ZrCr2 on N-terminated diamond(001) / r2SCAN meta-GGA / interface energy: 1.79 J/m2
Sr2SnO4 [P42/ncm], wavelength: 193, thickness: 2000, diameter: 80, bias: 5, gap: HSE06, bands: semilocal / AMSET (on r2SCAN's bands) / μ$_{n}$ (photodiode): 55.9 cm²/Vs / photodiode hole mobility μ$_{h}$: 1.3 cm²/Vs
LaTi4(PO4)6 [P1] / r2SCAN+U shifted to the HSE06 gap / calculated absorption onset relative to the band gap: 0.07 eV / photon energy hν at the 10 per micron onset of direct absorption: 4.58 eV / direct contribution to the absorption coefficient at 589 nm: 0.11 per μm / ideal solar cell efficiency for a 0.5 μm thick absorber with direct absorption only: 13.3 %
tetragonal RbAgHgS$_{2}$ [No. 119] / SCAN0 / calculated minimum direct band gap: 1.996 eV
orthorhombic CsBeScSe$_{3}$ [No. 63] / r2SCAN+rVV10 shifted to the HSE06 gap / long-wavelength refractive index: 2.34 / high-frequency dielectric constant: 5.49 / real refractive index (589 nm): 2.52 / optical birefringence (λ → ∞): 0.156 / birefringence Δn at 589 nm: 0.272 / photon energy hν at the 1 per micron onset of direct absorption: 2.59 eV
tetragonal Fe$_{3}$Co (1 0 2) surface [No. 123] / r2SCAN meta-GGA / vacuum work function: 4.89 eV
LaSc3S6 [P21/m], holes / r2SCAN + SOC (remark: The undoped crystal's own electrons and holes change the coefficient by 10 μV/K or more up to 10¹⁸ per cm³ at 900 K, and the second set's often at heavier doping and lower temperature too. Those values hang on the gap, and on giving electrons and holes the same relaxation time. r2SCAN usually makes a gap too narrow. HSE06 gives these bands a gap of 1.45 eV) / S at carrier concentration 1e+18 cm⁻³ and T = 900 K: 532 μV/K / S at carrier concentration 1e+19 cm⁻³ and T = 900 K: 388 μV/K / S at carrier concentration 1e+20 cm⁻³ and T = 900 K: 198 μV/K / S at carrier concentration 1e+21 cm⁻³ and T = 900 K: 54 μV/K
LiPrO2 [P21/c], Pr vacancy / r2SCAN with HSE06 band edges (remark: further charges may be stable) / N$_{unpaired}$ (excluding 4f, q = +1): 0.00 / N$_{unpaired}$ (excluding 4f, q = -2): 1 / N$_{unpaired}$ (excluding 4f, q = -3): 0.00
monoclinic Cu$_{2}$CdGeS$_{3}$Se (0 1 0) surface [No. 8], thickness t = 3.9 Å / DFT (PBEsol) / surface electron affinity: 4.15 eV
diamond cubic Si [Fd-3m], Bi on Si's site next to P on Si's site / r2SCAN meta-GGA / pair binding energy (energy released on pairing) for Bi$_{\mathrm{Si}}$[+1] + P$_{\mathrm{Si}}$[+1] → (Bi$_{\mathrm{Si}}$-P$_{\mathrm{Si}}$)[+2]: -0.45 eV
tetragonal Cm$_{3}$Si$_{6}$N$_{11}$ [No. 100] / r2SCAN meta-GGA / total magnetization: 7 μB per formula unit / μ_0M_s: 0.33 T
cubic ordered AlSb$_{0.75}$As$_{0.25}$ [No. 215], aluminum-site silicon, under the most favorable growth conditions for the defect / r2SCAN+rVV10 with HSE06 band edges / defect formation enthalpy with the Fermi energy at midgap: 0.76 eV
CuAuAgIn [I-4m2], on the lattice of PdAuAgIn / r2SCAN+rVV10 / electronic density of states near the Fermi level (within about 0.2 eV): 0.273 states/eV per atom / average Fermi velocity: 13.33 10⁵ m/s
trigonal MgHg$_{3}$Zn$_{2}$Te$_{6}$ [No. 156], mercury-site indium (site 1 of 3), 1 out of 9 / r2SCAN+D3(BJ) (remark: doubtful) / ΔE$_{sub}$: 0.13 eV
yavapaiite-type BaSn(PO$_{4}$)$_{2}$, oxygen-site nitrogen, Wyckoff position 8j (0.02, 0.26, 0.31), chemical potential limit giving the lowest defect formation energy / r2SCAN with HSE06 band edges / defect formation enthalpy with the Fermi energy at midgap: 2.38 eV
monoclinic Sr$_{2}$LaSbO$_{6}$ [No. 14], temp. 300 K / r2SCAN meta-GGA / a-axis phonon thermal conductivity κ$_{ph}$: 2.2 W m⁻¹ K⁻¹ / lattice thermal conductivity along the b axis: 2.2 W m⁻¹ K⁻¹ / lattice thermal conductivity along [001]: 2.2 W m⁻¹ K⁻¹